{"formula": "FeVSe2", "sg": "P-4m2", "xc": "r²SCAN+rVV10", "states at the Fermi level [per eV per atom]": 0.41}
{"formula": "Bi₂GeO₅", "sg": "C2/c", "case": "holes", "xc": "r²SCAN + SOC", "remark": "The holes are so heavy that they may hop rather than move in bands, which the calculation assumes", "Seebeck coefficient at 300 K (doping 1e+18 per cm³) [μV/K]": 770, "Seebeck coefficient at 300 K (doping 1e+19 per cm³) [μV/K]": 572, "Seebeck coefficient at 300 K (doping 1e+20 per cm³) [μV/K]": 373, "Seebeck coefficient at 300 K (doping 1e+21 per cm³) [μV/K]": 168}
{"formula": "TiZrHfTe₆", "sg": "P3m1", "case": "neutral interstitial zirconium, 36-atom cell", "xc": "r²SCAN+SOC", "density of states within about 0.4 eV of the Fermi level [states/eV per atom]": 0.445}
{"formula": "InBi/AlGaAs₂(001) stack", "xc": "r²SCAN with HSE06 band edges", "remark": "this method failed its lab check", "electron barrier [eV]": 1.20, "hole barrier [eV]": 0.53}
{"formula": "Sn₂CuBa", "sg": "R3̄m", "xc": "DFT-PBEsol", "energy of formation [eV/atom]": -0.42}
{"formula": "ordered Sn₀.₅Ge₀.₅Se₀.₁₂₅S₀.₁₂₅Te₀.₇₅", "sg": "P1̄", "xc": "DFT (LDA)", "remark": "doubtful: the gap is so narrow that the bands may be crossed or inverted", "theoretical band gap [eV]": 0.10}
{"formula": "Al₂Pt₃Ba", "sg": "P6/mmm", "xc": "DFT-r2SCAN", "permittivity at 633 nm (ε1)": -11, "permittivity at 633 nm (ε2)": 11}
{"formula": "Ca₂P₂O₇", "sg": "C2/m", "xc": "DFT-r2SCAN", "energy of formation [eV/atom]": -2.98, "expt.": "Ca2P2O7 (beta, P41): formation enthalpy = -3338.8 kJ/mol, or -3.1458 eV/atom (298 K)"}
{"formula": "V₃SeI₃Br₄", "sg": "P1", "xc": "r²SCAN+U+rVV10", "electrons per atom (filled shells, Br 4p)": 5.4, "band centre from the valence band top (filled shells, Br 4p) [eV]": -3.05}
{"formula": "YLa₃O₆", "sg": "Ia3̄", "case": "antisite yttrium on the lanthanum sublattice, in the growth that favours it most", "xc": "r²SCAN with HSE06 band edges", "formation energy with Fermi level at valence band top (charge +1) [eV]": -0.39, "formation energy with Fermi level at valence band top (charge 0) [eV]": 0.14}
{"formula": "TaRu3O8", "sg": "R-3", "xc": "SevenNet-0 (machine-learned potential)", "shear modulus (Hill average) [GPa]": 82.36, "Young's modulus (Hill average) [GPa]": 222.6, "elastic constant C11 [GPa]": 342.1, "elastic constant C12 [GPa]": 177.2, "elastic constant C13 [GPa]": 210.9, "elastic constant C33 [GPa]": 375.1}
{"formula": "Al₂S₃", "sg": "Cc", "xc": "r²SCAN + SOC", "valence spin splitting [meV]": 1, "conduction spin splitting [meV]": 1}
{"formula": "NpInMgCl₆", "sg": "P3̄1c", "xc": "r²SCAN+rVV10", "site moments (Np) [μB]": 3.68}
{"formula": "Ni₁₂TiGe₃", "sg": "P4/mmm", "xc": "DFT-r2SCAN", "field gradient Vzz (Ti) [×10²¹ V/m²]": 1.04, "field gradient's asymmetry (Ti)": 0.00, "quadrupole coupling size (Ti) [MHz]": 6.24, "highest NQR line (Ti) [MHz]": 1.34}
{"formula": "FeMn₂CrTa₂", "sg": "C2/m", "xc": "PET-OMat-S (machine-learned potential)", "energy of formation [eV/atom]": -0.21}
{"formula": "rock-salt GaTe", "sg": "Fm-3m", "case": "(110) surface, 4.1 Å film", "xc": "DFT-r2SCAN", "surface energy [J/m2]": 0.23}
{"formula": "Pmc21 AlInN2(100) [wurtzite (11-20)] on F-43m GaAs(110)", "xc": "r²SCAN+rVV10", "work of separation [J/m²]": 1.33, "shortest distance across [Å]": 1.93, "interface dipole [eV]": -0.73}
{"formula": "Sr2ThH8", "sg": "Immm", "xc": "r²SCAN + SOC", "valence spin splitting [meV]": 0.00, "valence spin splitting coefficient α [eV Å]": 0.00, "conduction spin splitting [meV]": 0.00, "conduction spin splitting coefficient α [eV Å]": 0.00}
{"formula": "Ba2Ga3Si", "sg": "P6/mmm", "case": "-3% biaxial strain in the (11-20) plane, other dimensions held", "xc": "DFT-PBEsol", "lowest optical phonon at the zone centre (negative if imaginary) [cm⁻¹]": 61.83}
{"formula": "BeP2", "sg": "C2/c", "xc": "strained cells' levels (r²SCAN, without spin-orbit coupling)", "holes' deformation potential [eV]": 3.1}
{"formula": "In2GaAlP4", "sg": "Cm", "xc": "GFN1-xTB (tight binding)", "volume [Å³/atom]": 23.9}
{"formula": "In₂Au₈Si", "sg": "Cm", "xc": "DFT-r2SCAN", "theoretical band gap [eV]": 0.00}
{"formula": "InMgCu₂Ag₂Sc₂", "sg": "P4̄m2", "xc": "PET-MAD-S 1.6 (machine-learned potential)", "energy of formation [eV/atom]": -0.26}
{"formula": "SnSi₂Ge₃", "sg": "P6₃mc", "case": "neutral antisite silicon on the germanium sublattice (next to 3 Si and 1 Sn), 36-atom cell", "xc": "DFT (LDA)", "theoretical gap between filled and empty levels [eV]": 0.000}
{"formula": "ThRb₂Si₃O₉", "sg": "P6₃/m", "xc": "DFT-r2SCAN", "strongest infrared line [cm-1]": 966, "strongest infrared line's intensity [km/mol]": 3466, "total infrared intensity [km/mol]": 11349, "highest polar longitudinal frequency [cm-1]": 1100}
{"formula": "KNaIrBr6", "sg": "P312", "xc": "DFT-r2SCAN", "magnon bandwidth [meV]": 106}
{"formula": "Mg0.25Zn0.75O/ZnO on ZnO(10−10)", "xc": "HSE06 + SOC", "remark": "this method failed a lab check: barrier for holes", "hole barrier from the first layer into the second [eV]": -0.232}
{"formula": "Hf3RuZn2", "sg": "P4/mmm", "xc": "DFT-r2SCAN", "unscreened plasma energy of free electrons [eV]": 2.29, "least unscreened plasma energy over polarisations [eV]": 2.14, "lowest plasmon [eV]": 15.11, "sunlight absorbed by an opaque piece [%]": 45, "daylight through a 10 nm film [%]": 18, "width of hyperbolic range [eV]": 0.00}
{"formula": "Sr6MnN5", "sg": "P63/mcm", "xc": "DFT-r2SCAN", "mean phonon frequency (Sr) [cm-1]": 128, "mean phonon frequency (Mn) [cm-1]": 294, "mean phonon frequency (N) [cm-1]": 357}
{"formula": "W₃BC", "sg": "Cmcm", "xc": "DFT-r2SCAN", "shear modulus [GPa]": 174, "Young's modulus [GPa]": 449, "Poisson ratio": 0.29, "density [g/cm³]": 16.4, "hydrostatic bulk modulus [GPa]": 353, "universal anisotropy index": 0.24}
{"formula": "Ni₃Pt₄CoSi₄", "sg": "Pm", "case": "+3% biaxial strain in the (001) plane", "xc": "DFT-r2SCAN", "lattice constant a [Å]": 6.058, "lattice constant b [Å]": 3.787, "lattice constant c [Å]": 6.822, "density [g/cm³]": 11.98, "mean distance to the nearest neighbour [Å]": 2.295, "shortest distance from Ni to its first shell of neighbours [Å]": 2.185}
{"formula": "NiScB₂", "sg": "Pnma", "xc": "DFT-r2SCAN", "interband ε2 (3 eV)": 8.6, "interband ε2 (5 eV)": 7.1}